Computed values

With r2SCAN, we obtain for rhombohedral Ca-Ag-In compound Ca₄Ag₃In [R3̄m] an energy above the convex hull of 18 meV per atom, a cohesive energy Ec of 2.78 eV atom⁻¹, a total DOS at the Fermi energy of 0.44 per eV per atom, a bare Sommerfeld coefficient of 8.32 mJ/(mol K²) and a D_calc of 4.81 g/cm³.
With r2SCAN, we obtain for monoclinic Ni-Cu compound NiCu₂ [Cm] an energy above the convex hull of 42 meV per atom, a cohesive energy Ec of 4.11 eV atom⁻¹, a total DOS at the Fermi energy of 0.53 per eV per atom, a bare Sommerfeld coefficient of 3.78 mJ/(mol K²) and a D_calc of 9.30 g/cm³.
Calculations on a (001)-oriented orthorhombic Hf-Ti-Ni compound Hf₂TiNi₂ surface [Immm] (8.4 Å thick) with PBEsol+DMFT yield a Sommerfeld coefficient of 21.835 mJ/(mol K²).
Calculations on rhombohedral In-Ga-Sn compound In₈GaSn₆ [R3̄] with r2SCAN yield an energy above the convex hull of 111 meV per atom, a cohesive energy Ec of 2.66 eV atom⁻¹, a total DOS at the Fermi energy of 0.40 per eV per atom, a bare Sommerfeld coefficient of 14.0 mJ/(mol K²), a D_calc of 6.83 g/cm³ and a SOC-corrected formation energy of 0.113 eV atom⁻¹.
With PBEsol+DMFT, we obtain for tetragonal Sc-Fe-In compound ScFeIn [I4mm] a Sommerfeld coefficient of 6.339 mJ/(mol K²).
With r²SCAN+rVV10, we obtain for monoclinic Ba₄PdPtBr₂ (barium palladium platinum bromide) [P2/m] an energy above the convex hull of 0.0 meV per atom, a cohesive energy Ec of 4.16 eV atom⁻¹, a total DOS at the Fermi energy of 0.63 per eV per atom, a bare Sommerfeld coefficient of 11.92 mJ/(mol K²), a D_calc of 5.88 g/cm³ and a SOC-corrected formation energy of -1.334 eV atom⁻¹.
Calculations on Ti2Ni3Pt3 [Pmmm] with r2SCAN yield an energy above the convex hull of 5 meV per atom, a cohesive energy Ec of 5.78 eV atom⁻¹, a total DOS at the Fermi energy of 0.18 per eV per atom, a bare Sommerfeld coefficient of 3.36 mJ/(mol K²), a D_calc of 13.37 g/cm³ and a SOC-corrected formation energy of -0.732 eV atom⁻¹.
Calculations on Zn2In2F7 [C2/m] with r2SCAN yield an energy above the convex hull of 102 meV per atom, a cohesive energy Ec of 3.60 eV atom⁻¹, a total DOS at the Fermi energy of 0.16 per eV per atom, a bare Sommerfeld coefficient of 4.2 mJ/(mol K²) and a D_calc of 5.54 g/cm³.
With PBEsol+DMFT, we obtain for a (112̄0)-oriented hexagonal Co-Al compound Co₃Al surface [P6̄m2] (3.8 Å thick) a Sommerfeld coefficient of 94.44 mJ/(mol K²).
With r2SCAN, we obtain for IrIn3 [P42/mnm] an energy above the convex hull of 0.0 meV per atom, a cohesive energy Ec of 3.85 eV atom⁻¹, a total DOS at the Fermi energy of 0.19 per eV per atom, a bare Sommerfeld coefficient of 1.80 mJ/(mol K²), a D_calc of 9.91 g/cm³ and a SOC-corrected formation energy of -0.256 eV atom⁻¹.
Calculations on amorphous lanthanum strontium zirconium hafnium oxide (Sr/(La+Sr+Zr+Hf) = 0.35, Zr/(La+Sr+Zr+Hf) = 0.17, Hf/(La+Sr+Zr+Hf) = 0.08) with r²SCAN+rVV10 (remark: a learned potential made the glass) yield a vibrational entropy S_vib at 300 K of 3.07 k_B per atom and a ZPVE of 52.0 meV per atom.
Calculations on a-Sb₀.₁₂Te₀.₄₉Se₀.₃₉ with r²SCAN+rVV10 (remark: a learned potential made the glass) yield a vibrational entropy S_vib at 300 K of 5.86 k_B per atom and a ZPVE of 18.9 meV per atom.
With PBEsol+DMFT, we obtain for hexagonal Y-Ni-Ag compound Y₃Ni₂Ag₃ [P6̄2m] (biaxially strained by -2% in the (0001) plane) a Sommerfeld coefficient of 12.232 mJ/(mol K²).
With r2SCAN, we obtain for tetragonal Zn₃BeSe₄ (zinc beryllium selenide) [I4̄2m] an isochoric molar heat capacity at 50 K of 56.0 J/(mol K), an isochoric molar heat capacity at 100 K of 117.6 J/(mol K), an isochoric molar heat capacity at 200 K of 166.4 J/(mol K), an isochoric molar heat capacity at 298 K of 182.4 J/(mol K), an isochoric molar heat capacity at 600 K of 195.2 J/(mol K) and an isochoric molar heat capacity at 1000 K of 197.6 J/(mol K).
With r2SCAN, we obtain for tetragonal Hf-Pt compound HfPt₈ [I4/mmm] an energy above the convex hull of 0.0 meV per atom, a cohesive energy Ec of 6.32 eV atom⁻¹, a total DOS at the Fermi energy of 0.93 per eV per atom, a bare Sommerfeld coefficient of 19.71 mJ/(mol K²), a D_calc of 20.52 g/cm³ and a SOC-corrected formation energy of -0.541 eV atom⁻¹.
Calculations on orthorhombic Nd-Ni-Al compound Nd₃Ni₂Al₅ [Immm] (double counting: fixed, bands: r2scan, kelvin: 600) with r²SCAN+DMFT at 600 K with a fixed double counting (remark: 4f levels left out) yield a spectral weight on magnetic ions normalised to the total at the poorer edge of the DMFT energy gap, assigned 0 if there is no gap or a broad band sets it of 0.00 % and an electronic heat capacity coefficient by DMFT of 17.5 mJ/(mol K²).